DFT results

Th<sub>2</sub>W<sub>2</sub>O<sub>7</sub> [Fd-3m] (transition: Néel) was studied in HSE06 fit to orders, where its Curie-Weiss temperature by the fit to orders in HSE06 equals -549 K.